Computed values

magnesium acetylide in P4₂/mnm, gold replacing magnesium, 12.5% Au doping / RS-DDH (remark: doubtful) / theoretical widest band gap in the vicinity of the Fermi level 1.758 eV